| Formula | Space group | Case | Functional | Remark | Result |
|---|---|---|---|---|---|
| CaHgSn | - | film, in (101̄0) orientation,, about 8 Å thick, with Ag for the outermost Hg | HISS+SOC | - | calculated Eg 0.00 eV |
| tetragonal Ni₄Pt | I4/m | - | DFT (r2SCAN) | - | one-dimensional r.m.s. amplitude of vibration of nickel atoms at 0 K 0.040 Å; one-dimensional r.m.s. amplitude of vibration of platinum atoms at 0 K 0.028 Å |
| orthorhombic PtRh₅Y₆ | Cmmm | - | DFT (r2SCAN) | - | spectral position of the reflectivity minimum 450 nm; reflectance at the dip 32 % |
| Ba₂CaWO₆(112)/rhombohedral BaTiO₃(112̄0) junction | - | - | r2SCAN+rVV10 with HSE06 band edges | - | valence band offset ΔEv (positive if lower in BaTiO₃) -0.21 eV; conduction band offset ΔEc (positive if lower in BaTiO₃) 0.37 eV |
| monoclinic AgBa₈Pt₄ | Cm | - | DFT (r2SCAN) | - | formation energy from the elements -0.61 eV per atom |
| GaAlNP | P3m1 | -2.25% uniaxial strain along [11-20], other dimensions held | DFT-PBEsol | - | lowest optical phonon frequency at Γ (imaginary shown as negative) 62.81 cm^-1 |
| rhombohedral Ni₃Sn₂ | R3̄m | - | DFT (r2SCAN) | - | Re(ε) at 633 nm -8.8; imaginary part of the dielectric function at 633 nm 16 |
| tetragonal Fe₂Zn₃ | I4/mmm | - | DFT (r2SCAN) | - | Fe atomic magnetic moment μ(Fe) 2.77 Bohr magnetons |
| tetragonal Al₂Ga₂La | I4/mmm | - | DFT (r2SCAN) | - | La 5d PDOS per atom integrated over occupied states 2.2; normalized first moment of the occupied La 5d projected density of states about EF -2.47 eV; La 4f PDOS per atom integrated over occupied states 0.2; normalized first moment of the occupied La 4f projected density of states about EF -1.40 eV; Ga 4s PDOS per atom integrated over occupied states 1.0; normalized first moment of the occupied Ga 4s projected density of states about EF -7.02 eV |
| Zr2CBi | R3m | - | DFT (r2SCAN) | - | formation energy from the elements -0.74 eV per atom |
| NiS(112̄0)/Ba₂ZnN₂(001) | - | - | r2SCAN+rVV10 | this method failed a lab check: work of separation | work of separation 1.18 J m⁻² |
| B19 PdTi | - | - | DFT (r2SCAN) | - | average on-site plus induced spin moment μs per Ti 0.92 Bohr magnetons |
| orthorhombic Ni₅V | Cmmm | - | PBEsol+DMFT | - | largest lasting magnetic moment of any d shell in the paramagnetic regime 0.202 Bohr magnetons; max. d-shell μ_inst 1.887 Bohr magnetons; quasiparticle mass renormalisation 1.524 |
| tetragonal Au₂BaGaZn | I4̄m2 | - | DFT (r2SCAN) | - | density of states at the Fermi level 0.43 per eV per atom |
| trigonal AsGaGeS | P3m1 | at 600 K | r2SCAN+rVV10 | - | lattice thermal conductivity along the a axis 13 W m-1 K-1; lattice thermal conductivity along the b axis 13 W m-1 K-1; lattice thermal conductivity along the c axis 1.2 W m-1 K-1 |
| Ta6NbW5 | Immm | - | DFT (r2SCAN) | - | imaginary dielectric function ε2 (interband only) at 0.5 eV 37; imaginary dielectric function ε2 (interband only) at 0.75 eV 16; imaginary dielectric function ε2 (interband only) at 1 eV 15; imaginary dielectric function ε2 (interband only) at 1.25 eV 17; imaginary dielectric function ε2 (interband only) at 1.5 eV 19; imaginary dielectric function ε2 (interband only) at 2 eV 14 |